Calculated properties

compound  symmetry  system  functional  result
YbPdSn₂  Cmcm  -  r²SCAN  Bader partial charge averaged over Yb sites 1.37 e; Bader partial charge averaged over Pd sites -0.98 e; Bader partial charge averaged over Sn sites -0.19 e
(101)-oriented TlCl₂ surface  I4₁/a  outermost layer TlCl, subsurface Cl  r2SCAN+rVV10  isotropic part of the surface stress tensor (positive for tension) 0.3 N/m